First-principles data

Within PBEsol+DMFT at 600 K, paramagnetic, Cu4YSrBaO8 (Amm2, no. 38) is found to have a DMFT mass renormalization of 3.36, a Sommerfeld coefficient γ per formula unit from DMFT of 28.0 mJ/(mol K²), a largest instantaneous local magnetic moment along one axis from DMFT of 0.90 Bohr magnetons, a maximum persistent local moment μ_loc (one Cartesian component, paramagnetic DMFT) of 0.49 Bohr magnetons and a band gap of the paramagnetic state from DMFT of 0.0 eV.